Calculated properties

Nb2TiB4 (Immm) was studied in r²SCAN, where its ρ × λ (worst axis) equals 19.9 ×10⁻¹⁶ Ω m².
PtNi3La2P4 (P-4m2) was studied in r²SCAN, where its ρ × λ (worst axis) equals 35.7 ×10⁻¹⁶ Ω m².
Co4LaGe2 (P42/mnm) was studied in r²SCAN, where its ρ × λ (worst axis) equals 26.3 ×10⁻¹⁶ Ω m² and its spin polarization of the current equals 61 %.
Within r²SCAN, CuIr2Nb (I4/mmm) is found to have a ρ × λ (worst axis) of 12.1 ×10⁻¹⁶ Ω m².